Simulation summary

| Crystal | Symmetry | Method | Conventional cell volume (hexagonal axes) [Å³] | Number of atoms in the cell |
|---|---|---|---|---|
| GaZn3 | R-3m | r²SCAN | 182.3 | 12 |